## Mn4Co8ZnIn3 [Pm-3m]
PBEsol results
remark: another spin order may be lower
total magnetic moment: 16.35 μB/formula unit

## Y2MgZrO6 [P21/c]
r2SCAN results
magnetic moment: 0.00 μB/formula unit

## NaLuP$_{2}$S$_{6}$ [P$\bar{1}$]
r2SCAN results
magnetic moment: 0.00 μB per formula unit

## LiScZr$_{11}$O$_{23}$ [P1]
r2SCAN results
magnetic moment per formula unit: 0.00 μB

## KTl$_{2}$MoF$_{6}$ [Fm$\bar{3}$m]
r²SCAN+U results
remark: the magnetic order is undecided
magnetic moment per formula unit: 3.0 μB

## NiOF$_{3}$ [C2/m]
HSE06 results
remark: doubtful: the run may have ended in a false, metastable or unconverged electronic or spin state; another spin order may be lower
magnetic moment per formula unit: 2.0 μB

## Sr$_{2}$PuHfN$_{4}$ [P2/m]
r2SCAN results
net moment per formula unit: 4.0 μB

## Ta$_{2}$NbS$_{6}$ [P6$_{3}$/mcm]
r²SCAN+rVV10 results
magnetic moment: 0.00 μB/formula unit